According to DFT (r2SCAN), Cu3LaCs2F12 (space group R-3m) has a density of states at the Fermi energy of 0.037 per eV per atom.
According to hybrid DFT (HSE06), YCeNa2Se4 (space group P2/m) has a theoretical E_g^dir of 2.76 eV.
At the r2SCAN with the coupling to phonons level, AlPtPr (space group P-62m) shows a r2SCAN Sommerfeld coefficient of 9.06 mJ/(mol K²).
At the DFT (r2SCAN) level, KBrO3 (space group R3m) shows an average Bader charge of K of 0.89 e, an average Bader charge of Br of 2.12 e and an average Bader charge of O of -1.01 e.
According to r2SCAN+rVV10, SrSe2 (space group Pnma) has a band-gap shift per unit pressure of 25.2 meV/GPa, a theoretical derivative of the band gap with respect to ln V of -1.31 eV, a theoretical hydrostatic deformation potential of the lowest direct gap (dE/d ln V) of -1.11 eV and an inverse volume compressibility of 52.0 GPa.
At the DFT (r2SCAN) level, AlZnPtNi (space group P4mm) shows a density of states at the Fermi energy of 0.39 per eV per atom.
At the r2SCAN shifted to the HSE06 gap level, Cs2NpO2F4 (space group C2/m) shows a refractive index at 34° from [001] at a wavelength of 589 nm of 1.55, a refractive index along the b axis at 589 nm of 1.57 and a n (λ = 589 nm, E at 35° to a) of 1.70.
At the DFT (r2SCAN) level, LaTiIr2Ga (space group I-4m2) shows an unscreened Drude plasma energy of 3.58 eV, a minimum unscreened ħω_p over polarizations of 2.60 eV, an energy of the lowest plasmon mode of 13.84 eV, a solar absorptivity of the opaque material of 45 %, a visible light transmission (VLT) through a 10 nm film of 19 % and a width of the energy range where the principal components of Re ε differ in sign of 0.00 eV.
At the r2SCAN+rVV10 level, ZrMnBa2Se5 (space group Cmc2_1) (at 300 kelvin) shows a median phonon group velocity (heat-carrying modes, κ_max direction) of 1.4 km/s and a median lifetime of the phonons responsible for heat conduction along the easiest heat-flow direction of 7.9 ps.
At the rev-vdW-DF2 level, Bi2S2Se (space group R-3m) (+0.8% strain applied along the [1-100] axis) (remark: without LO-TO splitting) shows a highest optical phonon frequency at Γ of 246 1/cm.
At the DFT (r2SCAN) level, InPdSc2 (space group P4/mmm) shows a free-carrier plasma frequency of 4.42 eV, a v_F,rms of 5.09 ×10⁵ m/s, a ρ_0 × λ of 13.4 ×10⁻¹⁶ Ω m², a plasma frequency along the direction where it is lowest of 4.31 eV, a highest plasma frequency ω_p in any direction of 4.65 eV and a ρ × λ (best axis) of 12.0 ×10⁻¹⁶ Ω m².
At the DFT (r2SCAN) level, the IrCuCa3O6 (010) surface (space group C2/c) (top layer Ca2O2, then Ca) shows an isotropic part of the surface stress tensor (positive for tension) of 2.1 N/m.
According to r2SCAN+rVV10, NbInTe2 (space group P-6m2) has a density of states at the Fermi energy of 0.49 per eV per atom.
At the r2SCAN+rVV10 level, (NH4)2PO3F (space group Pna21) shows a N 2p orbital occupancy per atom of 4.3, a centre of gravity of the occupied N 2p states with respect to the top of the valence band of -6.60 eV, a H 1s orbital occupancy per atom of 0.5, a centre of gravity of the occupied H 1s states with respect to the top of the valence band of -6.85 eV, a P 3p orbital occupancy per atom of 1.1 and a centre of gravity of the occupied P 3p states with respect to the top of the valence band of -4.46 eV.
According to SevenNet-l3i5 (machine-learned potential), Co3RbO6 (space group C2/m) has a Hill shear modulus of 18.44 GPa, a Young's modulus E in the Hill approximation of 49.62 GPa, a Poisson's ratio (Hill) of 0.345, an aggregate compressional wave velocity V_P of 4.285 km/s, an aggregate shear-wave velocity V_S of 2.084 km/s and an elastic-constant Debye temperature T_D of 289.2 K.
According to DFT (r2SCAN), CaLaB12 (space group P4/mmm) has an average Bader charge of Ca of 1.55 e, an average Bader charge of La of 1.79 e and an average Bader charge of B of -0.28 e.
According to r2SCAN+rVV10, NbSnF6 (space group Immm) has a mass per unit volume of 4.71 g/cm³, a signed distance to the hull of all other phases (positive above) of 12 meV/atom and an energy of cohesion of 4.93 eV atom⁻¹.
According to DFT (r2SCAN), Co2CrTi (space group P4/mmm) has a shear modulus μ of 106 GPa, a modulus of elasticity in tension of 266 GPa, a Poisson's coefficient ν of 0.26, a mass per unit volume of 7.28 g/cm³, an inverse volume compressibility of 182 GPa and a universal elastic anisotropy index of 0.23.
According to r2SCAN+rVV10, Ag3CeCl8 (space group R-3m) has a magnetic moment of 0.08 μ_B/atom.
According to DFT (r2SCAN), Mg3NiPd2Ga3 (space group P-62m) has a density of states at the Fermi energy of 0.33 per eV per atom.
At the r2SCAN shifted to the HSE06 gap level, MnRaS3 (space group P6_3/mmc) shows a long-wavelength refractive index of 3.00, a clamped-ion dielectric permittivity ε(∞) of 9.01, a RI at 589 nm of 3.62, a birefringence in the long-wavelength limit of 0.331, a 589 nm birefringence of 1.061 and an energy at which direct absorption first reaches 1 per micrometre of 1.30 eV.
According to rVV10, GaInTe3 (space group Cmc2_1) has a lowest zone-centre optic mode frequency (negative when imaginary) of 21.93 1/cm.
At the DFT (r2SCAN) level, SnIn3Sc4 (space group Pmm2) shows an unscreened Drude plasma energy of 3.08 eV, a minimum unscreened ħω_p over polarizations of 2.43 eV, an energy of the lowest plasmon mode of 12.84 eV, a solar absorptivity of the opaque material of 50 %, a visible light transmission (VLT) through a 10 nm film of 33 % and a width of the energy range where the principal components of Re ε differ in sign of 0.00 eV.
According to DFT (r2SCAN), CaC2-III (space group C2/m) has a stiffness coefficient c11 of 99.2 GPa, a stiffness coefficient c12 of 25.2 GPa, a stiffness coefficient c13 of 65.4 GPa, a stiffness coefficient c22 of 106 GPa, a stiffness coefficient c23 of 30.1 GPa and a stiffness coefficient c33 of 88.2 GPa.
At the DFT (r2SCAN) level, MgZn2-type Tc2Dy shows a cell volume per atom of 18.2 Å³ per atom.
At the r2SCAN shifted to the HSE06 gap level, Zr3Sr4O10 (space group Pbca) shows an energy at which direct absorption first reaches 1 per micrometre of 5.56 eV, a theoretical onset–gap separation (E_onset − E_gap) of 0.26 eV, an energy at which direct absorption first reaches 10 per micrometre of 5.92 eV, an optical absorption coefficient for vertical transitions at a wavelength of 589 nm of 0.00 per μm and an ideal solar cell efficiency for a 0.5 μm thick absorber with direct absorption only of 0.0 %.
According to DFT (r2SCAN), Se substituting for S in 3R beta-CuCNS (space group R3m) (1 in 8) has a theoretical largest energy gap near the Fermi level of 2.348 eV and a theoretical highest occupied to lowest unoccupied eigenvalue gap of 2.348 eV. In the lab, CuCNS (β, R3m) shows an optical gap of 3.6 eV (p-type, absorption edge at 345 nm, diffuse reflectance).
According to DFT (r2SCAN), In5GaP4Sb2 (space group C222) (+1% uniaxial strain along [010]) has a lowest zone-centre optic mode frequency (negative when imaginary) of 46.70 1/cm.
According to DFT (r2SCAN), hexagonal MgB2 (spin-orbit: if heavy) has a r2SCAN logarithmically averaged phonon energy ħω_log, with the spin-orbit coupling correction if any of 61.4 meV, a clean-limit λ_L (r2SCAN, SOC-corrected where applicable) of 36 nm, a r2SCAN superconducting coherence length in the clean limit, including any spin-orbit correction of 49 nm, a r2SCAN Fermi-surface spread of the superconducting gap Δ_k, including any spin-orbit correction of 181 % and a r2SCAN λ⟨ω²⟩ with spin-orbit correction where applied of 2929 meV².
At the GW (G0W0 from r2SCAN) level, Cd4MgSe2Te3 (space group R3m) (under 2 GPa pressure) shows a theoretical lowest direct bandgap of 1.421 eV.
According to PET-OMat-S (machine-learned potential), Ti6Nb3NiPd2 (space group Cmmm) has a cell volume per atom of 16.3 Å³ per atom.
According to EAM (force field), ordered TaW1.5Mo0.5 (space group Amm2) has an aggregate shear-wave velocity V_S of 2.610 km/s and an elastic-constant Debye temperature T_D of 341.3 K.